Calculated properties

formula & symmetry & system & functional & result \\
\hline
AgMgGaSe3 & Cm & Sr on Ag's site & r²SCAN+rVV10 with HSE06 band edges & transition level above valence band (+1/0) 1.27 eV; transition level below conduction band (+1/0) 0.03 eV \\
L21 Co$_2$TaAl(110) surface & - & terminated by Co$_2$TaAl over Co$_2$TaAl & r²SCAN & tensile surface stress averaged over directions 3.6 N/m \\
cubic InMgF$_3$ & Pm$\bar{3}$m & - & vdW-DF-cx & formation energy -3.01 eV per atom \\
orthorhombic InGa$_3$PSb$_2$As & Pmm2 & -1% uniaxial strain along [001] & LDA & lowest optical phonon at the zone centre (negative if imaginary) 52.95 cm⁻¹ \\